Calculated properties

SnGe2Si3N8 (space group #6), Va_Ge (q = 0) (site 2 of 2), 28 atoms per supercell, pure elements as reference / revTPSS (remark: doubtful: it includes the strain energy of another functional's geometry) / formation energy: 8.18 eV
Ba2MgAl2As4 (space group #12) / r2SCAN and r2SCAN+rVV10 / electronic permittivity: 9.52 / ionic permittivity: 10.6 / refractive index: 3.09 / birefringence: 0.086 / reflectance below the gap: 0.261 / electronic polarisability: 40.3 Å³ per formula unit
Rb2TeSe4 (space group #12), valence-band holes / HSE06 + SOC / Seebeck coefficient at 300 K (doping 1e+18 per cm³): 612 μV/K / Seebeck coefficient at 300 K (doping 1e+19 per cm³): 415 μV/K / Seebeck coefficient at 300 K (doping 1e+20 per cm³): 229 μV/K / Seebeck coefficient at 300 K (doping 1e+21 per cm³): 83 μV/K
BaAu3Ge (space group #129), (001) facet, Au termination above 2 Ba and, on the other side, Ge termination above 4 Au / r2SCAN / mean surface energy: 0.72 J/m² / mean tensile surface stress averaged over directions: 0.1 N/m
Na2Ga2S2TeSe (space group #6) / PBEsol (remark: without LO-TO splitting) / highest zone-center phonon frequency: 446 cm⁻¹
Mo4S6TeSe (space group #6) / r2SCAN+D3(BJ) / mean electron effective mass: 0.59 electron masses
perovskite-type GdRh3B / r2SCAN / bulk modulus: 192 GPa
Ba8As4OF2 (space group #139) / r2SCAN+rVV10 / electron mass (in the ab plane): 0.39 m_e
MgB2C2 (space group Pnnm), (001) surface, 5.5 Å film / HSE06 / computed smallest direct gap: 1.955 eV
Ag2CuInS4 (space group #82), temp. 300 K / r2SCAN (remark: metallic, and in good metals electrons carry most of the heat; the lattice part leaves out scattering by electrons, so may be too high) / lattice thermal conductivity (a): 2.9 W/(m K) / lattice thermal conductivity (b): 2.9 W/(m K) / lattice thermal conductivity (c): 2.6 W/(m K)
LaNb7O19 (space group #150), (01-11) facet, 3 O termination above NbO2 and, on the other side, O termination above LaO2 / r2SCAN / mean surface energy: 1.07 J/m² / mean tensile surface stress averaged over directions: 0.6 N/m
wurtzite-derived Mg2SbN3 (space group Cmc21), Li on Mg's site / r2SCAN with HSE06 band edges (remark: further charges may be stable) / transition level above valence band (+1/0): 0.84 eV / transition level below conduction band (+1/0): 1.86 eV / transition level above valence band (0/-1): 1.02 eV / transition level below conduction band (0/-1): 1.68 eV
Ag5Au6Ge (space group #71) / r2SCAN / states at the Fermi level: 0.30 per eV per atom
Hf2V3Mn (space group #166) / r2SCAN / mean Bader charge (Hf): 1.02 e / mean Bader charge (V): -0.25 e / mean Bader charge (Mn): -1.29 e
dolomite CaMgC2O6, uniaxial [11-20] strain of +1.6%, laterally clamped / PBEsol / static dielectric constant: 8.1 [measured: unstrained CaMgC2O6 (dolomite, R-3): static permittivity 6.8 (at GHz frequency)]
Y4N3S (space group #166) / r2SCAN / reflectance (450 nm): 18 % / reflectance (550 nm): 9 % / reflectance (633 nm): 12 % / reflectance (650 nm): 20 %
MgCoMnO4 (space group #10) / r2SCAN+U / electron density of states mass: 10 m_e / effective density of conduction states at 300 K: 8.3e+20 per cm³ / distance to the next conduction band of its spin: 0.41 eV / hole mass: 10 m_e / hole density of states mass: 22 m_e / effective density of valence states at 300 K: 2.7e+21 per cm³
Cu2GaAlTe4 (space group I-4), Co on Cu's site, site 2c at 0 0.5 0.25 / r2SCAN+rVV10 with HSE06 band edges / emission width at 300 K (electron capture at charge +1): 0.20 eV
AgAsS2 (space group C2/c) / r2SCAN / shear modulus: 13.1 GPa / Young's modulus: 35.8 GPa / Poisson ratio: 0.37 / density: 4.97 g/cm³ / hydrostatic bulk modulus: 43.4 GPa / universal anisotropy index: 3.0 [measured: AgAsS2 (smithite, C2/c): density 4.926 g/cm³ (calculated from measured cell, X-ray)]
PuIn (space group #123) / BLYP / computed band gap: 0.00 eV
KOsCl6 (space group #148) / r2SCAN+rVV10 / distance to the next valence band of its spin: 0.00 eV
InAlP2 (space group I-42d) / PBE / volume: 23.4 Å³ per atom
AlSF (space group #2) / PET-MAD-S 1.6+D3(BJ) (machine-learned potential) / volume: 16.9 Å³ per atom
Y2PdAu8 (space group #71) / r2SCAN / states at Fermi level with spin-orbit coupling: 0.39 per eV per atom
CdSnAsP (space group #24) / HSE06 + SOC / undoped conductivity over relaxation time (a, 600 K): 0.0020 ×10¹⁸ per Ω m s / undoped conductivity over relaxation time (a, 900 K): 0.044 ×10¹⁸ per Ω m s / undoped conductivity over relaxation time (b, 600 K): 0.0019 ×10¹⁸ per Ω m s / undoped conductivity over relaxation time (b, 900 K): 0.041 ×10¹⁸ per Ω m s / undoped conductivity over relaxation time (c, 600 K): 0.0021 ×10¹⁸ per Ω m s / undoped conductivity over relaxation time (c, 900 K): 0.045 ×10¹⁸ per Ω m s
Mn4OsIr2Ga (space group #123), (111) facet / r2SCAN / surface energy: 2.20 J/m²
Sr(H2PO2)2 (space group #15), (100) facet, 2 H termination above P / r2SCAN+rVV10 / outer atoms move out from slab middle (H): 0.01 Å
YS2 (space group #14), temp. 600 K / r2SCAN / lattice thermal conductivity (a): 1.4 W/(m K) / lattice thermal conductivity (b): 1.6 W/(m K) / lattice thermal conductivity (c): 1.5 W/(m K)
AuAsOSe (space group #4) / r2SCAN / electrons per atom (filled shells, O 2p): 4.8 / band centre from the valence band top (filled shells, O 2p): -4.45 eV / electrons per atom (filled shells, Se 4p): 4.4 / band centre from the valence band top (filled shells, Se 4p): -2.93 eV
FrNiFeF6 (space group Imma) / r2SCAN+U / energy above hull: 0.0 meV/atom / density: 5.31 g/cm³ / formation energy with spin-orbit coupling: -2.671 eV/atom
Ta4CoNi (space group I422) / r2SCAN / unscreened plasma energy of free electrons: 3.67 eV / lowest plasmon: 20.66 eV / plasmonic quality −ε1/ε2 at 633 nm: 0.06 / sunlight absorbed by an opaque piece: 38 % / daylight through a 10 nm film: 18 % / width of hyperbolic range: 0.00 eV
Sr2SnMg2Se5 (space group #107) / r2SCAN / volume: 26.8 Å³ per atom